Computed values

1. Pb2NiWO6 (space group Pnma): r2SCAN+U volume of the conventional unit cell (40 atoms) 515.2 Å³